Compound & Symmetry & Functional & Result \\
\hline
O2 Se1 & C2/c, no. 15 & rev-vdW-DF2 & unit cell volume 186.8 Å³; number of formula units Z 4 \\
C12H7Cl3 & Cc & r2SCAN+rVV10 & unit cell volume (88 atoms) 1020 Å³; volume per atom 11.59 Å³ \\
Al2 La1 O6 Y1 & R32, no. 155 & LAK & unit cell volume (hexagonal axes, Z = 3) 322.6 Å³ \\
Br4 Li1 Na1 Sr1 & Cm, no. 8 & optB88-vdW & unit cell volume (Z = 2) 433.3 Å³ \\
rock-salt ScN & Fm-3m & r2SCAN meta-GGA & unit cell volume 91.01 Å³; number of atoms in the cell 8; volume per atom 11.38 Å³ \\
Sb2 Te3 & Pnma, no. 62 & r2SCAN+D3(BJ) & unit cell volume (20 atoms) 672.2 Å³; volume per atom 33.61 Å³ \\
Bi1 Si1 Zr1 & I4/mmm, no. 139 & r2SCAN+rVV10 & unit cell volume (Z = 4) 257.2 Å³ \\
Fe3Co4Mn3 & P3m1 & DFT (PBEsol) & unit cell volume 99.64 Å³; number of atoms in the cell 10; volume per atom 9.964 Å³ \\